Computed values

[r²SCAN] orthorhombic SrAgSn3 in Cmcm, #63: total DOS at the Fermi energy calculated with SOC = 0.29 per eV per atom
[r2SCAN+rVV10] LaPd2GeSb in P4/nmm: heat of formation = -0.88 eV atom⁻¹